DFT results

[PBE0] Ba2TlVO6 (Fm-3m): cell volume (Z = 4) = 551.7 Å³
[r²SCAN] Bi₂WO₆ (bismuth tungstate) (#12): cell volume = 500.3 Å³, number of atoms in the cell = 36
[HSE06] Na₁₆In₄GeTe₁₂ (#197): cell volume = 2012 Å³, number of formula units Z = 2
[r²SCAN] potassium uranium technetium oxide (K₂UTcO₆) (#127): cell volume (Z = 2) = 269.6 Å³, volume per atom = 13.48 Å³